First-principles data

We ran r2SCAN meta-GGA on La2MgSi2 in P4/mbm and found that its free-carrier plasma energy without interband screening is 2.41 eV, its lowest principal unscreened plasma frequency is 2.30 eV, its first (lowest) plasmon energy is 13.30 eV, its opaque-surface solar absorptance α_sol is 52 %, its VLT (10 nm film) is 20 % and its spectral width of the hyperbolic regime is 0.00 eV.
We ran r2SCAN meta-GGA on Sr6Sc2Al4O15 in C2 and found that its Frohlich constant for electrons is 2.75, its polaronic binding energy of a conduction electron is 163 meV, its polaronic electron mass is 0.95 mₑ and its average longitudinal optical (LO) phonon energy is 57 meV.